Computed values

Q: What does r2SCAN+rVV10 with HSE06 band edges give for substitutional O on the N site in triclinic C$_{28}$H$_{16}$Cu$_2$FeN$_{12}$ in P-1 (site 2i at 0.2 0.79 0.02)?
A: The zero-phonon energy for hole capture at a centre of charge 0 is 1.72 eV, the E$_{rel}$ (h⁺ capture at q = 0) is 0.24 eV, the mean phonon energy ħω for hole capture at q = 0 is 96 meV, the classical barrier for nonradiative hole capture in charge state 0 is 2.27 eV, the photoluminescence peak energy for radiative recombination of a valence-band hole with the defect in charge state 0 is 1.48 eV and the PL band width W(300 K) for hole capture by the 0 state is 0.37 eV.

Q: What does r2SCAN with HSE06 band edges give for the Pd vacancy in tetragonal Pd$_2$La$_2$O$_5$ in P4$_2$/m (remark: further charges may be stable)?
A: The 0–0 transition energy for electron capture starting from charge state -1 is 2.11 eV, the d$_{FC}$ (electron capture, initial charge state -1) is 0.50 eV, the mean phonon energy ħω for electron capture at q = -1 is 47 meV, the lower-bound Huang-Rhys factor for capture of an electron by the defect with charge -1 is 10.6, the classical barrier height E$_b$ for radiationless electron capture at defect charge -1 is 1.28 eV and the emission peak energy for radiative electron capture in charge state -1 is 1.60 eV.

Q: What does HSE06 give for substitutional O on the N site in cubic BN (remark: further charges may be stable)?
A: The zero-phonon energy for hole capture at a centre of charge 0 is 5.49 eV, the E$_{rel}$ (h⁺ capture at q = 0) is 0.97 eV, the mean phonon energy ħω for hole capture at q = 0 is 90 meV, the Huang–Rhys factor S (lower bound, hole capture, q = 0) is 10.7, the classical barrier for nonradiative hole capture in charge state 0 is 5.27 eV and the photoluminescence peak energy for radiative recombination of a valence-band hole with the defect in charge state 0 is 4.52 eV.

Task: estimate the r2SCAN+rVV10 with HSE06 band edges result for Er on Mo's site in 2H-MoS2 in P63/mmc (remark: further charges may be stable).
Answer: 0–0 transition energy for electron capture starting from charge state 0 1.32 eV, d$_{FC}$ (electron capture, initial charge state 0) 0.01 eV, emission peak energy for radiative electron capture in charge state 0 1.31 eV and spectral width of the emission at room temperature (e⁻ capture, initial q = 0) 0.06 eV